Calculated properties

Task: estimate the r²SCAN+rVV10 with HSE06 band edges result for SmSI (0001) [R-3m]/P (010) [Cmce] (remark: 4f levels left out).
Answer: ΔE$_{v}$ (SmSI relative to P) -2.10 eV and ΔE$_{c}$ (SmSI relative to P) 0.69 eV